crystal, space group, method, mean distance from Se to its 4 nearest neighbours [Å], mean distance from Te to its 4 nearest neighbours [Å]
Cd4TeSe3, Cm, PBEsol, 2.653, 2.772